PBE predicts that zircon-type ScAsO4 (I41/amd) has a unit cell volume of 285.8 Å³ and a number of atoms in the cell of 24.
LDA gives Cs3CdBr5 (I4/mcm) a cell volume V (36 atoms) of 1317 Å³.
r2SCAN+rVV10 gives CdAl2Br8 (C2/m) a conventional cell volume (Z = 2) of 691.7 Å³.
PET-OMAD-S (machine-learned potential) gives LiPd (P-6m2) a unit cell volume of 26.96 Å³, a number of atoms in the cell of 2 and a volume per atom of 13.48 Å³.
PBE gives TlLi2CuS2 (P-6m2) a unit cell volume (Z = 1) of 115.5 Å³.
PET-OMat-S (machine-learned potential) predicts that HfRuGe (Ima2) has a unit-cell volume of 590.8 Å³ and a number of formula units Z of 12.
PET-OMAD-S (machine-learned potential) predicts that ordered In0.2Al0.8Sb (R3m) has a volume of the conventional unit cell (hexagonal axes) of 904.5 Å³ and a number of atoms in the cell of 30.
HSE06 gives gamma-Si3N4 (Fd-3m) a unit cell volume (56 atoms) of 458.1 Å³.
SevenNet-0+D3(BJ) (machine-learned potential) gives Mg2SiO4 (Cmc21) a volume of the unit cell (28 atoms) of 242.2 Å³.
r2SCAN+rVV10 predicts that VOSe (C2/m) has a cell volume V of 2318 Å³ and a number of formula units Z of 48.
r2SCAN+D3(BJ) gives C9H3I2NO2S (C2/c) a unit cell volume of 2160 Å³ and a number of atoms in the cell of 144.
PET-OMAD-S+D3(BJ) (machine-learned potential) predicts that CuAgAl2S2Se2 (P1) has a unit-cell volume of 161.7 Å³, a number of formula units Z of 1 and a volume per atom of 20.22 Å³.